* WMo3Se4S4 (space group No. 156): r²SCAN+rVV10 and r²SCAN maximum thickness-shear electromechanical coupling coefficient k² 0.0 %, maximum effective transverse piezoelectric stress constant of a clamped thin film 0.05 C/m2, highest piezoelectric harvester figure of merit 0.02 GPa
* Sr4Bi6O19 (space group I23): r2SCAN meta-GGA maximum thickness-shear electromechanical coupling coefficient k² 6.2 %, maximum effective transverse piezoelectric stress constant of a clamped thin film 0.59 C/m2, highest piezoelectric harvester figure of merit 2.8 GPa
* Sb6O7(SO4)2 (space group No. 37): r2SCAN meta-GGA maximum thickness-shear electromechanical coupling coefficient k² 7.5 %, maximum effective transverse piezoelectric stress constant of a clamped thin film 0.62 C/m2, highest piezoelectric harvester figure of merit 2.0 GPa
* RbZnBe3F9 (space group No. 188): r2SCAN meta-GGA maximum thickness-shear electromechanical coupling coefficient k² 0.6 %, maximum effective transverse piezoelectric stress constant of a clamped thin film 0.11 C/m2, highest piezoelectric harvester figure of merit 0.3 GPa